According to HSE06, Rb₂SrCd₂Te₄ [C2/m] has a calculated E_gap of 2.16 eV.

According to r2SCAN+rVV10, P4/mmm FeNi(100)/Fd3̄m Fe₃O₄(110) has a work per unit area to separate the interface into two free surfaces of 2.53 J/m^2, a shortest distance across the interface of 1.86 Å and a ΔΦ (film relative to the substrate) of -1.24 eV.

According to r2SCAN, Ti₂GaC MAX phase has a real permittivity ε′ at 633 nm of 5.1 and an imaginary relative permittivity (2nk) at 633 nm of 21.

According to r2SCAN+U, the (112̄0) La₃Mn₂Sb₃O₁₄ surface [R3̄m] (top layer a half-occupied layer of La₂Sb₂, then 2 O) has a calculated surface band gap of 1.21 eV.

At the HSE06 level, the point defect Oᵢ in WO₃ [P4̄2₁m] (remark: The perfect crystal gains by a distortion that a defect or a carrier set off in another calculation, so it is probably unstable at 0 K, and these numbers are for the undistorted form) shows an ε(+1/0) − Ev of 1.48 eV, a donor ionization energy (+1/0) of 1.00 eV, an ε(0/-2) − Ev of 2.17 eV and an Ec − ε(0/-2) of 0.30 eV.

According to r2SCAN+U, BaFeSi₄O₁₀ [P4/nmm] has a paramagnetic Curie temperature θp of 0.26 K.

According to LDA, C₅H₇N₃O₃ [P2₁/c] has a calculated E_gap of 2.05 eV.

At the r2SCAN with HSE06 band edges level, Li on Mg's site in SrMgB2O5 [P21/c] (in the growth that favours it most) (remark: further charges may be stable) shows an E_form (EF at midgap) of 0.06 eV.

At the r2SCAN level, the Oᵢ–Ta_Zr pair in monoclinic ZrO₂ (remark: Ta_Zr–O_i(-2) is lower with its parts further apart) shows an ε(-1/-2) − Ev of 4.10 eV.

At the PBEsol level, Zr₂NiZn [P4/mmm] shows a formation energy from the elements of -0.31 eV per atom.

At the r2SCAN+rVV10 level, Ba₃Sb₂Se₇ [C2/c] shows a hole effective mass along [010] of 3.5 m_0, a hole mass 10° off the ab-plane normal of 3.5 m_0 and a hole effective mass mh* at 10° from [100] of 8.5 m_0.

According to HSE06, NaCeNiS₃ [Cmcm] has a calculated E_gap of 0.00 eV.

According to r2SCAN, BaTiGe3O9 [P-6c2] (remark: signs depend on the cell's orientation) has an electro-optic coefficient r22 of -1.35 pm/V.

At the r2SCAN level, Sc₂TiSnC [P4/mmm] shows an average net Bader charge per Sc atom of 1.53 e, an average net Bader charge per Ti atom of 1.23 e, an average net Bader charge per Sn atom of -1.95 e and an average net Bader charge per C atom of -2.33 e.

According to r2SCAN+rVV10, In3AlSb4 [I-42m] (at 300 K) has a median mean free path Λ of thermal energy carriers of 310 nm, a v_median of heat-carrying phonons of 2.0 km s⁻¹ and a median relaxation time τ of the heat carriers of 180 ps.

According to HISS, ordered Mg₀.₆Zn₀.₄S₀.₂Te₀.₈ [R3m] has a calculated E_gap of 2.01 eV.

At the r2SCAN+rVV10 level, Tl2PbNb2O7 [C2/m] shows a minimum niobium–oxygen bond distance d_min of 1.85 Å, a minimum thallium–oxygen bond distance d_min of 2.58 Å and a minimum lead–oxygen bond distance d_min of 2.76 Å.

At the r2SCAN+rVV10 level, FrAs₄O₆Cl [P6/mmm] (300 K) shows a phonon frequency at which cumulative κ_lat reaches 50% of the total of 138 cm⁻¹ and a phonon frequency at which cumulative κ_lat reaches 90% of the total of 236 cm⁻¹.

According to r2SCAN, InAs₃O₉ [Cc] has a calculated E_gap of 3.35 eV.

According to r2SCAN+rVV10, amorphous In₁₁Sb₁₂Te₇₇ (at.%) (remark: a learned potential made the glass; this method failed its lab check; its conductivities tend to be low) has an AF thermal conductivity at 300 K of 0.146 W/mK and a heat diffusivity at 300 K of 0.128 mm²/s.

At the r2SCAN+rVV10 level, S [Cc] shows a me* of 1.40 m_0.

According to r2SCAN, Cu₄AgBi [F4̄3m] (remark: metallic, and in good metals electrons carry most of the heat) has a Pugh ratio (K/G) of 2.91, a longitudinal elastic wave velocity (vl) of 3.96 km s⁻¹, a speed of sound (transverse waves) of 1.92 km s⁻¹, an average sound velocity of 2.16 km s⁻¹, a TD of 261 K and a minimum lattice contribution to the thermal conductivity of 0.71 W/mK.

At the r2SCAN+rVV10 with HSE06 band edges level, a R3̄m Sb₂Te₃(0001)/F4̄3m InP(111)B stack shows a valence band offset of the film with respect to the substrate of 0.780 eV and a conduction band offset of the film with respect to the substrate of -0.390 eV.

According to r2SCAN, Pt₂O₂F₃ [C2/c] has an EFG Vzz (O) of -20.2 ×10²¹ V/m², an EFG asymmetry parameter η at the O site of 0.09, an O quadrupolar coupling constant CQ (absolute value) of 12.5 MHz and a highest O NQR frequency of 3.75 MHz.